rhombohedral Mg₂VSbO₆ (No. 146) by r²SCAN → nearest-neighbour Sb–O distance 1.97 angstrom, nearest-neighbour V–O distance 1.99 angstrom, nearest-neighbour Mg–O distance 2.02 angstrom